{"compound": "A15 GaNb3", "method": "r2SCAN", "formation energy [eV atom⁻¹]": -0.24}
{"compound": "AuBa2GaN", "space_group": "#11", "method": "r²SCAN+rVV10", "total DOS at the Fermi energy calculated with SOC [per eV per atom]": 0.40}
{"compound": "Al6F21NaRb2", "space_group": "#5", "system": "oxygen substitutional on fluorine, site 4c at 0.03 0.65 0.29, in the growth that favours it most", "method": "r²SCAN with HSE06 band edges", "remark": "By its imaginary polar vibration the perfect crystal would distort at 0 K, and these numbers are for the undistorted form", "defect formation energy at the valence band maximum (q = 0) [eV]": 1.75, "defect formation energy at the valence band maximum (q = -1) [eV]": 6.08}
{"compound": "BaO6PdW", "space_group": "#149", "method": "r2SCAN", "298 K rms displacement ⟨u_c²⟩^(1/2) of oxygen atoms [Å]": 0.115, "298 K rms displacement ⟨u_⊥c²⟩^(1/2) of oxygen atoms [Å]": 0.101}
{"compound": "KO3Pd2", "space_group": "#166", "method": "r2SCAN", "maximum polar LO phonon wavenumber [cm⁻¹]": 599}
{"compound": "Ca2O4Zr", "space_group": "#55", "system": "interstitial oxygen", "method": "r²SCAN with HSE06 band edges", "remark": "further charges may be stable", "300 K emission peak width (FWHM) for capture of a CBM electron by the -1 charge state [eV]": 0.78}
{"compound": "Fe5Ti2W8", "space_group": "#136", "system": "double counting: fixed, bands: pbesol, kelvin: 600", "method": "PBEsol+DMFT at 600 K with a fixed double counting, paramagnetic", "DMFT bandgap E_g in the PM phase [eV]": 0.0, "mass renormalisation factor within DMFT": 1.77, "DMFT Sommerfeld coefficient C_el/T per formula unit [mJ/(mol K²)]": 88.6, "largest screened local moment along one axis from paramagnetic DMFT [μB]": 0.96, "maximum instantaneous local moment along a single axis (DMFT) [μB]": 2.01}
{"compound": "RbH(100)/Sb2AsS2(20-1) junction", "method": "r²SCAN+rVV10", "interfacial work of separation [J m⁻²]": 0.367, "closest atomic contact across the interface [Å]": 1.84, "interface dipole Δ [eV]": -1.57}